compound, symmetry, method, result
BaFe₂O₄ (barium monoferrite), P2₁, r²SCAN+U, volume of the unit cell (Z = 2) 242.1 Å³
Ca₃PuO₆, R3̄, r2SCAN meta-GGA, volume of the unit cell (hexagonal axes) 900.6 Å³; number of atoms in the cell 60
Ca₆Se₃S₂, C2/m, HSE06 hybrid DFT, volume of the unit cell (22 atoms) 591.4 Å³; volume per atom 26.88 Å³
ZnMn₃O₄, P3m1, r²SCAN+U, volume of the unit cell (Z = 1) 103.4 Å³
K₂YAsO₄, P2/m, r2SCAN meta-GGA, volume of the unit cell (Z = 1) 120.9 Å³
BaNi₂Cd, Pmma, r2SCAN meta-GGA, volume of the unit cell 173.7 Å³; number of atoms in the cell 8
B19 WIr, Pmma, r2SCAN meta-GGA, volume of the unit cell (4 atoms) 59.81 Å³
In₂Al₄N₅P, P3m1, DFT (PBEsol), volume of the unit cell 161.4 Å³; number of formula units Z 1
Au2Al3Bi, R-3m, r2SCAN meta-GGA, volume of the unit cell (hexagonal axes) 761.8 Å³; number of formula units Z 6
HfTi₃Ta₄Cr₄, P2/m, HSE06 hybrid DFT, volume of the unit cell 187.8 Å³; number of atoms in the cell 12
Hf₂PdSb₃, P4̄m2, r2SCAN meta-GGA, volume of the unit cell 132.8 Å³; number of atoms in the cell 6
Sr₄Ag₂Cu₂BiAs₃, Imm2, r2SCAN meta-GGA, volume of the unit cell 604.8 Å³; number of atoms in the cell 24